{"formula": "BiSc₄SbN", "sg": "Cmcm", "xc": "r²SCAN", "net magnetization [μB per atom]": 0.22}
{"formula": "VIn₂ScO₆", "sg": "R3", "xc": "r2SCAN+U", "net magnetization [μB per atom]": 0.00}
{"formula": "Sr2RhO4", "sg": "I41/acd", "xc": "r²SCAN", "net magnetization [μB per atom]": 0.14}
{"formula": "PdCo₃Fe₃", "sg": "I4mm", "xc": "BEEF-vdW", "net magnetization [μB per atom]": 1.92}